Formula, Space group, Theory, Spectral extent of optical hyperbolicity [eV], Absorptive part ε_2 of the interband dielectric function averaged from 800 to 2500 nm
LaPdPtIn, P-6m2, DFT-r2SCAN, 0.00, 34
rhombohedral Sr3CaY3Se8, R-3m, r2SCAN+rVV10, 0.00, 0.36
tetragonal Y5Ag, P4/mmm, DFT-r2SCAN, 0.00, 27
monoclinic LaMg3Zn2, C2/m, DFT-r2SCAN, 0.00, 39
LaAu6Zn6, Immm, DFT-r2SCAN, 0.00, 61
ScCoNi2Ga4, R-3m, DFT-r2SCAN, 0.00, 35
HfTaB4, Immm, DFT-r2SCAN, 0.00, 29
Pd4BiAs, P21/m, DFT-r2SCAN, 0.00, 43
Sc3Ni4Zn4, Immm, DFT-r2SCAN, 0.00, 56
Ca2InGe, Amm2, DFT-r2SCAN, 0.55, 7.5
tetragonal TaV2Pt, P42/mmc, DFT-r2SCAN, 0.00, 61
hexagonal Sc2Ni3Zn, P63/mmc, DFT-r2SCAN, 0.00, 42
rhombohedral Sc4RhPt2Ag, R-3m, DFT-r2SCAN, 0.00, 39
rhombohedral BaMg2Zn2Sn2, R-3m, DFT-r2SCAN, 0.00, 23